Simulation summary

orthorhombic titanium rhodium germanide (Ti2Rh5Ge) (Pbam) by r²SCAN → bulk modulus 237 GPa
skutterudite CoAs3 (Im-3) by HSE06+D3 → bulk modulus 140 GPa [measured: bulk modulus 101 GPa (skutterudite)]